compound	symmetry	method	result
PbSr4O6	R-3c, no. 167	LDA	volume of the unit cell (hexagonal axes) 1004 Å³; number of atoms in the cell 66
Ga2InYN4	I-4, no. 82	PBEsol	volume of the unit cell 220.1 Å³; number of formula units Z 2
HfTi3Ir4	Imm2	PBEsol	volume of the unit cell 243.4 Å³; number of atoms in the cell 16
Re9CN2	P-62m, no. 189	PET-OMAD-S (machine-learned potential)	volume of the unit cell 145.4 Å³; number of formula units Z 1; volume per atom 12.12 Å³